KCoF3 (P4/mmm) / MACE-MPA-0 (machine-learned potential) / unit cell volume (Z = 1): 71.41 Å³
antiperovskite Sc3TlC / DFT-PBEsol / unit cell volume (5 atoms): 91.29 Å³ / volume per atom: 18.26 Å³
B2NAs (P-4m2) / WC / unit cell volume: 37.96 Å³ / number of formula units Z: 1 / volume per atom: 9.491 Å³
B6 Cr1 Zr2 (P6/mmm, hexagonal) / DFT (r2SCAN) / unit cell volume: 86.40 Å³ / number of formula units Z: 1 / volume per atom: 9.600 Å³
Cl1 Na2 O8 P1 (P3, trigonal) / RPBE (remark: doubtful: it relaxed to a cell whose proportions differ from the given one's by over 8%) / conventional cell volume (12 atoms): 287.5 Å³
palladium ditelluride (PdTe2) (Pa-3, cubic) / DFT (r2SCAN) / volume of the conventional unit cell (12 atoms): 296.9 Å³
SnSi5 (I-4m2) / GFN1-xTB (tight binding) / cell volume: 280.7 Å³ / number of formula units Z: 2
Ba1 C1 Cs1 F1 O3 (P-6m2, hexagonal) / DFT-PBEsol / unit cell volume: 135.1 Å³ / number of formula units Z: 1